Within r²SCAN, monoclinic SnLi₄O₄ [C2/m] is found to have a magnetic moment of 0.00 μB per formula unit.

C15 Rh₂Sm was studied in PBE+D3 (remark: 4f moments left out), where its total spin moment equals 0.00 μB per formula unit.

orthorhombic Tc₂BH [Cmcm] was studied in r²SCAN, where its magnetic moment equals 0.00 μB per formula unit.

tetragonal Zn₂FeZr₃ [P4/mmm] was studied in PBEsol+SOC, where its net magnetic moment equals 0.49 μB/formula unit.